Simulation summary

According to BLYP, Ni$_{2}$LaSbN (#63) has a mean density of states in a window of roughly ±0.2 eV centred on E$_{F}$ of 0.816 states/eV per atom.

According to HSE06 hybrid DFT, Pd$_{2}$Fe$_{2}$Mn$_{3}$ (#160) (keeping the Mn$_{3}$Fe$_{2}$Co$_{2}$ lattice) has a mean density of states in a window of roughly ±0.2 eV centred on E$_{F}$ of 0.941 states/eV per atom.

At the GAM level, a sheet of TiSnS3Se (Cm) (2 layers) shows a mean density of states in a window of roughly ±0.2 eV centred on E$_{F}$ of 0.176 states/eV per atom.

At the DFT (PBEsol) level, TaZrAl4 (F-43m) (on the lattice of HfZrAl4) shows a mean density of states in a window of roughly ±0.2 eV centred on E$_{F}$ of 0.467 states/eV per atom.

According to DFT-LDA, PtCuMoTa (#47) has a mean density of states in a window of roughly ±0.2 eV centred on E$_{F}$ of 0.928 states/eV per atom and a mean Fermi speed of 3.799 10⁵ m/s.

According to r2SCAN+SOC, TaSiGe (#151) has a mean density of states in a window of roughly ±0.2 eV centred on E$_{F}$ of 0.324 states/eV per atom.

According to HSEsol, a (101)-oriented Ru$_{2}$Ti$_{3}$ surface (#123) (film 6.0 angstroms in thickness) has a mean density of states in a window of roughly ±0.2 eV centred on E$_{F}$ of 0.535 states/eV per atom.

At the HISS level, Cu$_{2}$YGeP (#107) shows a mean density of states in a window of roughly ±0.2 eV centred on E$_{F}$ of 0.231 states/eV per atom.

At the LDA (VWN) level, VAu4 (I4/mmm) (-1.5% biaxial strain in the (001) plane) shows a mean density of states in a window of roughly ±0.2 eV centred on E$_{F}$ of 0.624 states/eV per atom.

At the HSE06 hybrid DFT level, Pd$_{2}$W (#71) (+1% isotropic strain within the (001) plane) shows a mean density of states in a window of roughly ±0.2 eV centred on E$_{F}$ of 0.416 states/eV per atom, a mean Fermi speed of 6.669 10⁵ m/s, an energy relative to the unstrained structure of 4.770 meV atom⁻¹ and a mean in-plane stress (negative in compression) of 5.092 GPa.

At the r2SCAN+rVV10 level, Sn$_{2}$ZrSe$_{4}$Te$_{2}$ (#156) (-0.75% isotropic strain within the (0001) plane) shows a mean density of states in a window of roughly ±0.2 eV centred on E$_{F}$ of 0.155 states/eV per atom.

At the HSE06 hybrid DFT level, FeCaSrMgO$_{6}$ (#216) shows a mean density of states in a window of roughly ±0.2 eV centred on E$_{F}$ of 0.239 states/eV per atom, a spin polarisation near the Fermi level of -100 % and a largest atomic spin magnetic moment of 2.587 Bohr magnetons.

According to DFT (PBEsol), AlCd$_{4}$Hf$_{5}$ (#123) (+1.5% isotropic strain within the (001) plane) has a mean density of states in a window of roughly ±0.2 eV centred on E$_{F}$ of 0.893 states/eV per atom and a mean in-plane stress (negative in compression) of 1.621 GPa.

At the HSE06 hybrid DFT level, a (110)-oriented Al$_{5}$Pd$_{4}$Co surface (#123) (film 4.2 angstroms in thickness) shows a mean density of states in a window of roughly ±0.2 eV centred on E$_{F}$ of 0.254 states/eV per atom, a spin polarisation near the Fermi level of 3.28 % and a largest atomic spin magnetic moment of 1.788 Bohr magnetons.

According to DFT (PBEsol), Pb$_{2}$Ag$_{2}$Sr (#129) (remark: doubtful) has a mean density of states in a window of roughly ±0.2 eV centred on E$_{F}$ of 0.515 states/eV per atom.

At the r2SCAN meta-GGA level, Zr2MnIr2NiAl2 (P-4m2) shows a mean density of states in a window of roughly ±0.2 eV centred on E$_{F}$ of 0.459 states/eV per atom.

According to HSE06 hybrid DFT, Mo$_{3}$V$_{2}$Zr (#65) (keeping the TiV$_{2}$Mo$_{3}$ lattice) has a mean density of states in a window of roughly ±0.2 eV centred on E$_{F}$ of 0.739 states/eV per atom.

At the vdW-DF3-opt2 level, a (100)-oriented film of Ga$_{2}$Ni$_{2}$Ca (around 8 angstroms thick, outermost calcium swapped out for strontium) shows a mean density of states in a window of roughly ±0.2 eV centred on E$_{F}$ of 0.582 states/eV per atom.

According to r2SCAN meta-GGA, a (110)-oriented film of Al$_{4}$CoRh$_{5}$ (around 8 angstroms thick, outermost aluminum swapped out for gallium) has a mean density of states in a window of roughly ±0.2 eV centred on E$_{F}$ of 0.539 states/eV per atom, a spin polarisation near the Fermi level of -17.73 % and a largest atomic spin magnetic moment of 2.317 Bohr magnetons.

At the WC level, ZnCu$_{2}$Mg$_{3}$ (#65) shows a mean density of states in a window of roughly ±0.2 eV centred on E$_{F}$ of 0.301 states/eV per atom.

According to r2SCAN meta-GGA, W2Nb5 (R-3m) has a mean density of states in a window of roughly ±0.2 eV centred on E$_{F}$ of 1.038 states/eV per atom.

According to r2SCAN meta-GGA, Ag$_{2}$Au$_{6}$Mn (#12) (+2.4% isotropic strain within the (100) plane) has a mean density of states in a window of roughly ±0.2 eV centred on E$_{F}$ of 0.285 states/eV per atom, a spin polarisation near the Fermi level of 0.94 %, a largest atomic spin magnetic moment of 4.420 Bohr magnetons, an energy relative to the unstrained structure of 9.622 meV atom⁻¹ and a mean in-plane stress (negative in compression) of 3.740 GPa.

At the r2SCAN meta-GGA level, W$_{2}$VHfN$_{2}$ (#38) shows a mean density of states in a window of roughly ±0.2 eV centred on E$_{F}$ of 0.525 states/eV per atom.

At the BLYP level, HfNi4S4 (I-42m) (+0.5% biaxial strain in the (110) plane) shows a mean density of states in a window of roughly ±0.2 eV centred on E$_{F}$ of 0.875 states/eV per atom.